With DFT-r2SCAN, we obtain for BaSrMg2F8 (space group I-4, no. 82) an average self-force constant of Ba of 140 N/m, an average self-force constant of Sr of 128 N/m, an average self-force constant of Mg of 222 N/m and an average self-force constant of F of 95 N/m.